First-principles data

| formula | space group | system | functional | remark | result |
|---|---|---|---|---|---|
| Mn2ZrP2 | I4/mmm, #139 | - | PBEsol+SOC | - | density of states N(E) averaged over approximately EF ± 0.2 eV 0.823 states/eV per atom |
| Rh4Cr3 | I4/mmm, #139 | - | v2-sregTM | - | density of states N(E) averaged over approximately EF ± 0.2 eV 0.970 states/eV per atom |
| Cd3Ir2Fe | P4/mmm, #123 | lattice parameters set to FeIr2Al3 values | BEEF-vdW | - | density of states N(E) averaged over approximately EF ± 0.2 eV 0.583 states/eV per atom; spin polarization P close to the Fermi level -52.92 %; maximum site-projected spin moment 2.266 μB |
| ZrSc4O4 | I4/m, #87 | lattice parameters set to Sc4ZrN4 values | LAK | - | density of states N(E) averaged over approximately EF ± 0.2 eV 0.495 states/eV per atom |
| Zn4PbS3Te2 | I4/mmm, #139 | - | WC | - | density of states N(E) averaged over approximately EF ± 0.2 eV 0.229 states/eV per atom |
| RuCuAl4 | C2/m | - | WC | - | density of states N(E) averaged over approximately EF ± 0.2 eV 0.224 states/eV per atom |
| SnPtLa | P-6m2, #187 | -1.2% (11-20) biaxial strain | DFT-PBEsol | - | density of states N(E) averaged over approximately EF ± 0.2 eV 0.489 states/eV per atom; mean Fermi velocity ⟨vF⟩ 4.423 10⁵ m/s; E_strained − E_unstrained 1.967 meV atom⁻¹; half-trace of the in-plane stress tensor (compression negative) -1.145 GPa |
| Cu4RhPtMg2 | I4/mmm, #139 | - | MS-B86bl | - | density of states N(E) averaged over approximately EF ± 0.2 eV 0.322 states/eV per atom |
| SnNbTiHf | P4mm, #99 | - | HISS | - | density of states N(E) averaged over approximately EF ± 0.2 eV 0.421 states/eV per atom; mean Fermi velocity ⟨vF⟩ 5.398 10⁵ m/s |
| IrRh6Cd | P4/mmm | on the lattice of IrRh6Zn | DFT (LDA) | doubtful: the average over energy may be far from the value at the Fermi level itself, and can even change the other way | density of states N(E) averaged over approximately EF ± 0.2 eV 1.026 states/eV per atom |
| B2 AlIr | Pm-3m, #221 | at 8 GPa | WC | - | density of states N(E) averaged over approximately EF ± 0.2 eV 0.281 states/eV per atom; mean Fermi velocity ⟨vF⟩ 4.369 10⁵ m/s |
| germanium monotelluride | P3m1, #156 | - | r2SCAN+rVV10 | - | density of states N(E) averaged over approximately EF ± 0.2 eV 0.119 states/eV per atom |
| Zn2IrAl | I-4m2, #119 | - | r2SCAN+SOC | - | density of states N(E) averaged over approximately EF ± 0.2 eV 0.287 states/eV per atom; mean Fermi velocity ⟨vF⟩ 6.156 10⁵ m/s |
| Al3Sc2La | P4/mmm, #123 | - | DFT (LDA) | - | density of states N(E) averaged over approximately EF ± 0.2 eV 0.508 states/eV per atom |
| InNiLa2C | P4/mmm, #123 | - | HISS | doubtful: a missing or small moment may come from starting with too little spin, or none | density of states N(E) averaged over approximately EF ± 0.2 eV 0.591 states/eV per atom |
| AlCu2Ta | P4/mmm, #123 | - | MGGAC | - | density of states N(E) averaged over approximately EF ± 0.2 eV 0.450 states/eV per atom; mean Fermi velocity ⟨vF⟩ 6.308 10⁵ m/s |